Calculated properties

[DFT (r2SCAN)] BaIn(AsO4)2 [C2/m, #12]: barium 5d density of states at the Fermi energy per eV per barium atom = 0.015, indium 5s density of states at the Fermi energy per eV per indium atom = 0.001, indium 5p density of states at the Fermi energy per eV per indium atom = 0.007, arsenic 4s density of states at the Fermi energy per eV per arsenic atom = 0.00, arsenic 4p density of states at the Fermi energy per eV per arsenic atom = 0.007, oxygen 2p density of states at the Fermi energy per eV per oxygen atom = 0.53
[DFT (r2SCAN)] MgRh4 [I4/m, #87]: rhodium 4d density of states at the Fermi energy per eV per rhodium atom = 1.06
[DFT (r2SCAN)] HfTi5 [P-62m, #189]: hafnium 5d density of states at the Fermi energy per eV per hafnium atom = 0.42, titanium 3d density of states at the Fermi energy per eV per titanium atom = 0.88
[DFT (r2SCAN)] Nb3Pt4Ga2 [C2/m]: niobium 4d density of states at the Fermi energy per eV per niobium atom = 0.57, platinum 5d density of states at the Fermi energy per eV per platinum atom = 0.16, gallium 4s density of states at the Fermi energy per eV per gallium atom = 0.013, gallium 4p density of states at the Fermi energy per eV per gallium atom = 0.12
[r2SCAN+rVV10] Cu2Te3 [C2/m, #12]: copper 3d density of states at the Fermi energy per eV per copper atom = 0.16, tellurium 5s density of states at the Fermi energy per eV per tellurium atom = 0.017, tellurium 5p density of states at the Fermi energy per eV per tellurium atom = 0.46
[DFT (r2SCAN)] Y2Zn2Ge3 [Cmcm, #63]: yttrium 4d density of states at the Fermi energy per eV per yttrium atom = 0.26, zinc 3d density of states at the Fermi energy per eV per zinc atom = 0.007, germanium 4s density of states at the Fermi energy per eV per germanium atom = 0.019, germanium 4p density of states at the Fermi energy per eV per germanium atom = 0.15
[DFT (r2SCAN)] NbV4Fe5 [P4/mmm, #123]: niobium 4d density of states at the Fermi energy per eV per niobium atom = 0.77, vanadium 3d density of states at the Fermi energy per eV per vanadium atom = 0.75, iron 3d density of states at the Fermi energy per eV per iron atom = 0.58
[DFT (r2SCAN)] CaPd2Au [R-3m, #166]: calcium 3d density of states at the Fermi energy per eV per calcium atom = 0.13, palladium 4d density of states at the Fermi energy per eV per palladium atom = 0.39, gold 5d density of states at the Fermi energy per eV per gold atom = 0.079
[DFT (r2SCAN)] NbV4N2 [C2/m]: niobium 4d density of states at the Fermi energy per eV per niobium atom = 0.78, vanadium 3d density of states at the Fermi energy per eV per vanadium atom = 0.91, nitrogen 2p density of states at the Fermi energy per eV per nitrogen atom = 0.076
[DFT (r2SCAN)] MnIr4Ga3 [Pmmm, #47]: manganese 3d density of states at the Fermi energy per eV per manganese atom = 0.19, iridium 5d density of states at the Fermi energy per eV per iridium atom = 0.25, gallium 4s density of states at the Fermi energy per eV per gallium atom = 0.006, gallium 4p density of states at the Fermi energy per eV per gallium atom = 0.053
[DFT (r2SCAN)] La4InSi3 [Pmm2, #25]: lanthanum 5d density of states at the Fermi energy per eV per lanthanum atom = 0.68, lanthanum 4f density of states at the Fermi energy per eV per lanthanum atom = 0.079, indium 5s density of states at the Fermi energy per eV per indium atom = 0.014, indium 5p density of states at the Fermi energy per eV per indium atom = 0.27, silicon 3p density of states at the Fermi energy per eV per silicon atom = 0.20
[DFT (r2SCAN)] Ca3IrZn3 [C2/m, #12]: calcium 3d density of states at the Fermi energy per eV per calcium atom = 0.48, iridium 5d density of states at the Fermi energy per eV per iridium atom = 0.39, zinc 3d density of states at the Fermi energy per eV per zinc atom = 0.008
[DFT (r2SCAN)] Pd4AuZn3 [P4/mmm, #123]: palladium 4d density of states at the Fermi energy per eV per palladium atom = 0.14, gold 5d density of states at the Fermi energy per eV per gold atom = 0.064, zinc 3d density of states at the Fermi energy per eV per zinc atom = 0.009
[DFT (r2SCAN)] La2Rh4Sb3 [Cmce, #64]: lanthanum 5d density of states at the Fermi energy per eV per lanthanum atom = 0.51, lanthanum 4f density of states at the Fermi energy per eV per lanthanum atom = 0.073, rhodium 4d density of states at the Fermi energy per eV per rhodium atom = 0.68, antimony 5s density of states at the Fermi energy per eV per antimony atom = 0.059, antimony 5p density of states at the Fermi energy per eV per antimony atom = 0.36
[DFT (r2SCAN)] Y2NbRh5Ga2 [P4/mbm, #127]: yttrium 4d density of states at the Fermi energy per eV per yttrium atom = 0.25, niobium 4d density of states at the Fermi energy per eV per niobium atom = 0.41, rhodium 4d density of states at the Fermi energy per eV per rhodium atom = 0.37, gallium 4s density of states at the Fermi energy per eV per gallium atom = 0.047, gallium 4p density of states at the Fermi energy per eV per gallium atom = 0.21
[DFT (r2SCAN)] Mg5Au4Sn [P4/mmm, #123]: gold 5d density of states at the Fermi energy per eV per gold atom = 0.044, tin 5s density of states at the Fermi energy per eV per tin atom = 0.089, tin 5p density of states at the Fermi energy per eV per tin atom = 0.47
[DFT (r2SCAN)] La5RhGa2 [Pbam, #55]: lanthanum 5d density of states at the Fermi energy per eV per lanthanum atom = 0.90, lanthanum 4f density of states at the Fermi energy per eV per lanthanum atom = 0.099, rhodium 4d density of states at the Fermi energy per eV per rhodium atom = 0.18, gallium 4s density of states at the Fermi energy per eV per gallium atom = 0.014, gallium 4p density of states at the Fermi energy per eV per gallium atom = 0.60
[r2SCAN+rVV10] Rb3Ce3PuS8 [R-3m, #166]: cerium 5d density of states at the Fermi energy per eV per cerium atom = 0.026, cerium 4f density of states at the Fermi energy per eV per cerium atom = 3.81, plutonium 6d density of states at the Fermi energy per eV per plutonium atom = 0.008, plutonium 5f density of states at the Fermi energy per eV per plutonium atom = 3.48, sulfur 3p density of states at the Fermi energy per eV per sulfur atom = 0.030
[r2SCAN+rVV10] Ba6BiTe2At3 [C2/m, #12]: barium 5d density of states at the Fermi energy per eV per barium atom = 0.73, bismuth 6s density of states at the Fermi energy per eV per bismuth atom = 0.010, bismuth 6p density of states at the Fermi energy per eV per bismuth atom = 0.057, tellurium 5s density of states at the Fermi energy per eV per tellurium atom = 0.011, tellurium 5p density of states at the Fermi energy per eV per tellurium atom = 0.032, astatine 6p density of states at the Fermi energy per eV per astatine atom = 0.035
[DFT (r2SCAN)] FeRh3Ga2 [P4/mmm, #123]: iron 3d density of states at the Fermi energy per eV per iron atom = 0.72, rhodium 4d density of states at the Fermi energy per eV per rhodium atom = 0.37, gallium 4s density of states at the Fermi energy per eV per gallium atom = 0.016, gallium 4p density of states at the Fermi energy per eV per gallium atom = 0.11
[r2SCAN+rVV10] Sc6GaTe5 [C2/m]: scandium 3d density of states at the Fermi energy per eV per scandium atom = 0.97, gallium 4s density of states at the Fermi energy per eV per gallium atom = 0.004, gallium 4p density of states at the Fermi energy per eV per gallium atom = 0.085, tellurium 5s density of states at the Fermi energy per eV per tellurium atom = 0.004, tellurium 5p density of states at the Fermi energy per eV per tellurium atom = 0.059
[r2SCAN+rVV10] BaScMgBi2 [I-4m2, #119]: barium 5d density of states at the Fermi energy per eV per barium atom = 0.79, scandium 3d density of states at the Fermi energy per eV per scandium atom = 1.08, bismuth 6s density of states at the Fermi energy per eV per bismuth atom = 0.007, bismuth 6p density of states at the Fermi energy per eV per bismuth atom = 0.096
[DFT (r2SCAN)] Al7C3N3 [P6_3mc, #186]: aluminum 3p density of states at the Fermi energy per eV per aluminum atom = 0.036, carbon 2p density of states at the Fermi energy per eV per carbon atom = 0.26, nitrogen 2p density of states at the Fermi energy per eV per nitrogen atom = 0.010
[DFT (r2SCAN)] Sr2NiZn3Ga4 [P-4m2]: strontium 4d density of states at the Fermi energy per eV per strontium atom = 0.55, nickel 3d density of states at the Fermi energy per eV per nickel atom = 0.81, zinc 3d density of states at the Fermi energy per eV per zinc atom = 0.015, gallium 4s density of states at the Fermi energy per eV per gallium atom = 0.063, gallium 4p density of states at the Fermi energy per eV per gallium atom = 0.51